Calculated properties

Formula & Space group & Functional & CV(298 K) from r2SCAN harmonic phonons [J/(mol K)] \\
\hline
monoclinic Mo3C2 & C2/m & r²SCAN, harmonic, at constant volume & 96.5 \\
orthorhombic Ta3MoTc3 & Cmmm & r²SCAN, harmonic, at constant volume & 163.1 \\